formula; space group; system; functional; remark; result
amorphous As29Se55Te16; -; -; r2SCAN with HSE06's shift; "a learned potential made the glass; this method failed a lab check: Tauc gap, between like materials"; calculated Tauc gap 1.263 eV
Mn3MgLi2O8; P4_332; -; r2SCAN+U; -; formation energy -2.2 eV/atom
HfH2P2O6; P-3m1; -; r2SCAN+rVV10; -; "energy above hull 0.0 meV/atom; cohesive energy 5.59 eV/atom; density 4.19 g/cm³; formation energy with spin-orbit coupling -2.355 eV/atom"
K4GeSe4; P-43n; nitrogen substitutional on selenium, site 8e at 0.4 0.4 0.4; r2SCAN+rVV10 with HSE06 band edges; -; "unpaired electrons (charge +1) 0.00; unpaired electrons (charge 0) 1; unpaired electrons (charge -1) 0.00"
NiFePt2Ca4N2; I4/mmm; +1.6% biaxial strain in the (001) plane; r2SCAN; -; "lattice constant a 7.125 Å; lattice constant c 7.100 Å; density 6.386 g/cm³; mean distance to the nearest neighbour 2.333 Å; shortest distance from N to its first shell of neighbours 1.772 Å; longest distance from N to its first shell of neighbours 1.778 Å"
TaBa2RbO5; Immm; -; LDA; doubtful; hole mass (harmonic mean over directions) 3.050 m_e
Sn2Ge2Te3; R-3m; -; r2SCAN; -; formation energy -0.1 eV/atom
Co3Mg2Sb; R-3m; -; r2SCAN; -; "mean Bader charge (Mg) 1.59 e; mean Bader charge (Co) -0.73 e; mean Bader charge (Sb) -0.98 e"
CdPd2Sc; Fm-3m; -; r2SCAN; -; formation energy -0.8 eV/atom
LuAP; P6_3/mmc; -; r2SCAN; -; "elastic constant (C11) 294 GPa; elastic constant (C12) 131 GPa; elastic constant (C13) 161 GPa; elastic constant (C33) 309 GPa; elastic constant (C44) 145 GPa"
MgCa3Te4; P4/mmm; (111) slab, top layer half a plane of MgTe, then CaTe; r2SCAN+rVV10; -; tensile surface stress averaged over directions 0.6 N/m
InCu2YBa2O7; P4/mmm; -; r2SCAN; -; formation energy -2.2 eV/atom
Rh2CrCa; P4/mmm; -; PET-OMat-S (machine-learned potential); -; formation energy -0.1 eV/atom
Cu(111)/ZnCN2(110) interface; -; -; r2SCAN+rVV10; this method failed a lab check: work of separation; work of separation 0.868 J/m²
Ni4Zr2ScSi4; Immm; -; r2SCAN; -; "plasma frequency 2.36 eV; rms Fermi velocity 2.23 ×10⁵ m/s; resistivity times mean free path 24.7 ×10⁻¹⁶ Ω m²; lowest plasma frequency 1.65 eV; highest plasma frequency 2.77 eV; resistivity times mean free path along best axis 17.0 ×10⁻¹⁶ Ω m²"
Nowotny–Juza lithium zinc nitride; -; -; r2SCAN; -; "largest Pockels coefficient 5.79 pm/V; largest n3r 94.6 pm/V; largest n3r over the permittivity along the field 6.49 pm/V; refractive index 2.537"